First-principles data

At the MACE-MPA-0 (machine-learned potential) level, Pt₆Mn₅Cu intermetallic (C2/m, monoclinic) (remark: not the ground state) shows a unit cell volume of 360.2 Å³, a number of formula units Z of 2 and a volume per atom of 15.01 Å³. According to r²SCAN, Heusler TmAu₂In (Fm-3m, cubic) has a volume of the conventional unit cell (16 atoms) of 325.4 Å³ and a volume per atom of 20.34 Å³. At the DFT-LDA level, the sodium magnesium antimonide NaMgSb (P4/nmm, tetragonal) shows a unit-cell volume of 155.8 Å³ and a number of formula units Z of 2. According to vdW-DF3-opt1, ScAgAl intermetallic (P-6m2, hexagonal) has a unit cell volume (3 atoms) of 54.96 Å³ and a volume per atom of 18.32 Å³.